Calculated properties

| Compound | Symmetry | Method | Result |
|---|---|---|---|
| Sn3PdY4 | Pmm2, #25 | DFT (r2SCAN) | elastic constant C44 30.2 GPa; elastic constant C55 25.6 GPa; elastic constant C66 65.5 GPa |
| CaLaNi6Pt2B2 | P6/mmm | DFT (r2SCAN) | elastic constant C11 260 GPa; elastic constant C12 127 GPa; elastic constant C13 102 GPa; elastic constant C33 314 GPa; elastic constant C44 64.3 GPa |
| SrCuCoF6 | C2 | r²SCAN+U | elastic constant C46 -10.0 GPa |
| GaMgF5 | P212121, #19 | DFT (r2SCAN) | elastic constant C44 17.9 GPa; elastic constant C55 30.0 GPa; elastic constant C66 83.9 GPa |
| BiCs5O | Immm, #71 | r²SCAN+rVV10 | elastic constant C44 0.0 GPa; elastic constant C55 6.0 GPa; elastic constant C66 6.7 GPa |
| RhAsSe | P213, #198 | DFT (r2SCAN) | elastic constant C11 305 GPa; elastic constant C12 62.3 GPa; elastic constant C44 76.5 GPa |
| Al2TeSe2 | I41md, #109 | r²SCAN+rVV10 and r²SCAN | elastic constant C11 65.3 GPa; elastic constant C12 12.2 GPa; elastic constant C13 13.7 GPa; elastic constant C33 47.8 GPa; elastic constant C44 21.9 GPa; elastic constant C66 13.4 GPa |
| CaPt2AlSn | P4/nmm | DFT (r2SCAN) | elastic constant C11 113 GPa; elastic constant C12 76.3 GPa; elastic constant C13 105 GPa; elastic constant C33 161 GPa; elastic constant C44 35.1 GPa; elastic constant C66 6.1 GPa |
| Ga2Te2Se | Cc, #9 | r²SCAN+rVV10 | elastic constant C46 -1.3 GPa |
| Ga3Zn4CuLa2 | P-4m2, #115 | DFT (r2SCAN) | elastic constant C11 154 GPa; elastic constant C12 30.2 GPa; elastic constant C13 62.4 GPa; elastic constant C33 121 GPa; elastic constant C44 50.9 GPa; elastic constant C66 40.5 GPa |
| Bi5S8 | F-43m | r²SCAN+rVV10 | elastic constant C11 46.5 GPa; elastic constant C12 31.1 GPa; elastic constant C44 6.2 GPa |
| RuLa3Te | Pnma, #62 | r²SCAN+rVV10 | elastic constant C11 61.4 GPa; elastic constant C12 42.3 GPa; elastic constant C13 19.8 GPa; elastic constant C22 67.8 GPa; elastic constant C23 27.1 GPa; elastic constant C33 74.9 GPa |
| C13H11N3O3 | Pc, #7 | r²SCAN+rVV10 | elastic constant C46 0.1 GPa |
| Hf6Ni16Si7 | Fm-3m | DFT (r2SCAN) | elastic constant C11 379 GPa; elastic constant C12 133 GPa; elastic constant C44 112 GPa |
| AuPb2I7 | P-1, #2 | r²SCAN+rVV10 | elastic constant C44 10.0 GPa; elastic constant C55 7.9 GPa; elastic constant C66 11.3 GPa; elastic constant C14 -2.1 GPa; elastic constant C15 -3.1 GPa; elastic constant C16 0.3 GPa |
| tetragonal SrSi2 | - | DFT (r2SCAN) | elastic constant C11 93.4 GPa; elastic constant C12 35.1 GPa; elastic constant C13 27.3 GPa; elastic constant C33 166 GPa; elastic constant C44 41.5 GPa; elastic constant C66 45.0 GPa |